r²SCAN gives Li2BeSiO4 (C2221) a unit cell volume of 287.7 Å³ and a number of formula units Z of 4.
r²SCAN+U gives Ni₃HgMg₂O₆ (R3̄m) a volume of the unit cell (hexagonal axes) of 371.5 Å³ and a number of atoms in the cell of 36.
PET-OMAD-S+D3(BJ) (machine-learned potential) predicts that ordered Sc₀.₄In₀.₄Al₀.₂N (R3m) has a cell volume (hexagonal axes) of 326.2 Å³, a number of atoms in the cell of 30 and a volume per atom of 10.87 Å³.
MACE-MPA-0 (machine-learned potential) predicts that SnTe₃ (P4/nmm) has a unit cell volume of 260.8 Å³, a number of atoms in the cell of 8 and a volume per atom of 32.60 Å³.
PBEsol gives CsCl-type RhIn (Pm-3m) a unit cell volume of 32.32 Å³ and a number of atoms in the cell of 2.
r²SCAN predicts that AgBi₈Sc₇B₁₆O₄₈ (P1̄) has a volume of the conventional unit cell of 916.8 Å³ and a number of formula units Z of 1.
r²SCAN predicts that Pd₉WMg₂ (P4/mmm) has a unit cell volume of 181.1 Å³ and a number of atoms in the cell of 12.
r²SCAN+rVV10 gives Fr3Ge2Cl7 (I4/mmm) a cell volume V of 769.9 Å³ and a number of atoms in the cell of 24.
MACE-MPA-0 (machine-learned potential) predicts that Mn₂NiCo (P6̄m2) has a cell volume (8 atoms) of 85.54 Å³.
PBE0 gives gamma-copper(I) iodide a cell volume (Z = 4) of 225.8 Å³ and a volume per atom of 28.23 Å³.
SevenNet-0 (machine-learned potential) gives CdMn₂V (Cmmm) (remark: doubtful: it relaxed to a cell whose proportions differ from the given one's by over 8%) a volume of the unit cell of 115.4 Å³ and a number of atoms in the cell of 8.
rVV10 gives Zr3MoS4Se2Te2 (P1) (remark: doubtful: it relaxed to a cell whose proportions differ from the given one's by over 8%) a unit cell volume (12 atoms) of 294.3 Å³.